Computed values

According to r2SCAN+rVV10 shifted to the HSE06 gap, silicon ditelluride [I-42d, #122] has a real part of the refractive index at 589 nm with the electric field perpendicular to c of 3.37 and an index of refraction for c-polarized light (589 nm) of 3.22.
According to r2SCAN+rVV10 shifted to the HSE06 gap, CrPS3Se [C2/m, #12] has a refractive index n for 589 nm light polarised almost normal to the a–b plane of 2.52, a refractive index n along [010] at λ = 589 nm of 2.96 and a refractive index for 589 nm light polarised at an angle of 3° to the a-axis of 3.09.